Compound & Space group & System & Theory & Result \\
\hline
Ta4Ir4Al7Pb & I4/mmm, tetragonal & dopant pair: middle & MS-B86bl & electronic density of states near the Fermi level (within about 0.4 eV) 0.356 states/eV per atom \\
Ru2ZnSi2 & P4/mbm, tetragonal & 99Ru Mössbauer spectrum & r2SCAN meta-GGA & ruthenium isomer shift referenced to metallic ruthenium -0.39 mm/s; Mössbauer quadrupole coupling of ruthenium 0.26 mm/s; principal EFG component Vzz at the Ru site 3.40 ×10²¹ V/m²; EFG asymmetry parameter η at the Ru site 0.95 \\
BaAg2InSe4 & I-42m, tetragonal & - & HSE06 hybrid DFT & calculated bandgap 0.00 eV \\
WRe3C2(20-21) & P-6m2, hexagonal & - & r2SCAN meta-GGA & γ_surf 3.73 J/m^2 \\